With DD-r2SCANH with spin-orbit coupling, we obtain for In₂PH₄I₃ in P3m1 a computed band gap of 3.00 eV.

Calculations on RbS3Cl in R3m with DFT-PBEsol yield a computed band gap of 1.39 eV.